First-principles data

According to DFT (PBEsol), MgLa$_2$Y in P4mm, no. 99 has a volume of the conventional unit cell (4 atoms) of 122.8 Å³ and a volume per atom of 30.69 Å³.
At the r²SCAN+D3(BJ)-ATM level, Li$_2$NbPO$_6$ in R-3, no. 148 shows a volume of the conventional unit cell (hexagonal axes, Z = 3) of 264.0 Å³.
At the r²SCAN+rVV10 level, NbMnSe$_5$ in P2$_1$/m, no. 11 (remark: not the ground state) shows a volume of the conventional unit cell of 308.0 Å³, a number of formula units Z of 2 and a volume per atom of 22.00 Å³.
At the PET-MAD-S 1.6 (machine-learned potential) level, ordered TiTa$_{0.5}$Nb$_{0.5}$N$_2$ in P2/m, no. 10 shows a volume of the conventional unit cell (8 atoms) of 80.71 Å³.
According to r2SCAN meta-GGA, TaTi2NbO8 in Pmmm has a volume of the conventional unit cell of 134.6 Å³, a number of formula units Z of 1 and a volume per atom of 11.22 Å³.
At the r²SCAN+SOC level, L12 ZrAl$_3$ in Pm-3m, no. 221 shows a volume of the conventional unit cell of 68.16 Å³ and a number of atoms in the cell of 4.
At the SCAN level, BN in F-43m shows a volume of the conventional unit cell of 46.92 Å³ and a number of atoms in the cell of 8.
According to r²SCAN+rVV10, Ga$_2$SnTe$_4$ in I-4, no. 82 has a volume of the conventional unit cell (14 atoms) of 454.0 Å³ and a volume per atom of 32.43 Å³.
At the r²SCAN+U level, Mn$_4$Rh$_3$O$_{14}$ in P4$_2$/mnm, no. 136 shows a volume of the conventional unit cell of 410.3 Å³, a number of formula units Z of 2 and a volume per atom of 9.770 Å³.
According to DFT-LDA, GaScO$_3$ in C2/m, no. 12 has a volume of the conventional unit cell (20 atoms) of 213.9 Å³.
At the r²SCAN+D3(BJ)-ATM level, CaZnC2O6 in R-3 shows a volume of the conventional unit cell (hexagonal axes, 30 atoms) of 318.7 Å³ and a volume per atom of 10.62 Å³.
According to SevenNet-0 (machine-learned potential), Ba$_2$SrMg in P4/mmm, no. 123 has a volume of the conventional unit cell (Z = 1) of 202.4 Å³ and a volume per atom of 50.61 Å³.
At the r2SCAN meta-GGA level, Mg8PtZn2 in C2/m shows a volume of the conventional unit cell (Z = 2) of 424.2 Å³.
At the DFT (PBEsol) level, Co$_3$Sn$_2$Te$_2$ in R-3m, no. 166 shows a volume of the conventional unit cell (hexagonal axes, Z = 3) of 375.9 Å³.
At the DFT (PBEsol) level, CrB-type NbB in Cmcm, no. 63 shows a volume of the conventional unit cell (Z = 4) of 89.77 Å³.
At the HSE06 hybrid DFT level, Sc4PtNi2Al in R-3m shows a volume of the conventional unit cell (hexagonal axes, Z = 3) of 415.6 Å³.